Calculated properties

Within r2SCAN+rVV10, Zn11SiTe8Se4 [P1] is found to have a ΔH_f of -0.51 eV atom⁻¹. MoSi2-type OsAl2(001) covered by tetragonal TaMoN(001) was studied in r2SCAN+rVV10, where its minimum distance across the interface d_min equals 1.89 Å and its interface dipole potential equals -0.494 eV. C13H10ClNO [P2_1] was studied in r2SCAN+rVV10, where its magnitude of C_Q(N) equals 3.40 MHz, its N NQR frequency ν_NQR (highest line) equals 2.94 MHz, its principal component of the electric field gradient at the chlorine site equals 34.3 ×10²¹ V/m², its Cl-site field-gradient asymmetry parameter equals 0.12, its magnitude of C_Q(Cl) equals 67.8 MHz and its Cl NQR frequency ν_NQR (highest line) equals 34.0 MHz. In2Ba3O6 [I4/mmm] (sheared by +3% between the [110] and [001] axes) was studied in HSE06, where its average nearest-neighbour interatomic distance equals 2.244 Å, its shortest center-to-vertex distance in the Ba coordination polyhedron equals 2.557 Å and its distance from barium to the furthest atom in its first coordination sphere equals 2.798 Å.